- bilayer with MoSi₂N₄ on top of GeSe: r²SCAN+rVV10 with HSE06 band edges (remark: this method failed a lab check: barrier for holes) valence band discontinuity ΔEv (positive if higher in GeSe) 1.046 eV
- C₁₀H₁₂IN₃O (space group #2): r²SCAN+rVV10 shifted to the HSE06 gap direct-transition absorption onset at α = 1 × 10⁴ cm⁻¹ 3.44 eV, calculated E_onset − Eg 0.10 eV, direct-transition absorption onset at α = 10 × 10⁴ cm⁻¹ 3.87 eV, linear absorption coefficient (direct transitions, 589 nm) 0.00 per μm, ideal solar cell efficiency η (thickness L = 0.5 μm, direct absorption) 1.6 %
- ScInAl (space group P-6m2): DFT-r2SCAN shear modulus 50.0 GPa, Young's modulus E 124 GPa, Poisson coefficient 0.24, density 5.08 g/cm3, bulk modulus (K) 79.7 GPa, universal elastic anisotropy (AU) 0.23
- Al₂Ca₃As₄ (space group #15), Si-for-Al substitution, under the most favorable growth conditions for the defect: r²SCAN with HSE06 band edges E_form at the VBM (q = +1) 0.07 eV, E_form at the VBM (q = 0) 1.41 eV, E_form at the VBM (q = -1) 2.81 eV
- LiTlSe (space group P4/nmm): r²SCAN+rVV10 with the gap of HSE06, with independent particles maximum refractive index over all polarization directions at a wavelength of 1550 nm 2.94
- Tl₂Ni₃SeS (space group #160): MACE-MPA-0 (machine-learned potential) formation energy per atom -0.25 eV/atom
- AgK₂SbS₄ (space group #34): r²SCAN+rVV10 average QTAIM atomic volume of K 21.0 Å³, average QTAIM atomic volume of Ag 23.0 Å³, average QTAIM atomic volume of Sb 18.5 Å³, average QTAIM atomic volume of S 31.7 Å³
- potassium copper phosphate (space group #64), 300 K: DFT-r2SCAN median mean free path Λ of thermal energy carriers 22 nm, median velocity of the phonons responsible for heat conduction 2.5 km s⁻¹, τ_median of heat-conducting phonons 6.5 ps
- Ba4SeTe3 (space group Cmmm), -0.8% biaxial strain in the (001) plane: SevenNet-0 (machine-learned potential) atomic volume 41.3 Å^3/atom
- InGaSb (18.75% In)/AlGaSb (62.5% Al) interface, coherently strained to (110)-oriented GaSb: HSE06 with spin–orbit coupling conduction band discontinuity ΔEc (positive if higher in Al₀.₆₂₅Ga₀.₃₇₅Sb) 0.470 eV, valence band discontinuity ΔEv (positive if higher in In₀.₁₈₇₅Ga₀.₈₁₂₅Sb) 0.340 eV, calculated energy gap of In₀.₁₈₇₅Ga₀.₈₁₂₅Sb 0.452 eV, calculated energy gap of Al₀.₆₂₅Ga₀.₃₇₅Sb 1.261 eV
- Lu₃PSe₂ (space group #164): DFT-r2SCAN dNN(Lu–P) 2.69 Å, dNN(Lu–Se) 2.80 Å
- Nb2PS10 (space group P21212): r²SCAN+rVV10 and r²SCAN hole Fröhlich parameter αh 0.607, h⁺ polaron binding energy 24 meV, average energy of the polar longitudinal-optic modes 41 meV